crystal  symmetry  method  calculated energy gap for one spin direction [eV]
cubic MgCu6O8  Fm-3m  HSE06 hybrid DFT  2.16
orthorhombic PaNi2TeO8  Cmmm  HSE06 hybrid DFT  3.59
6H-BaRuO3  P63/mmc  HSE06 hybrid DFT  2.30
trigonal MnNaCs2I6  P-3m1  HSE06 hybrid DFT  3.82
cubic Mn7EuO12  Im-3  HSE06 hybrid DFT  5.01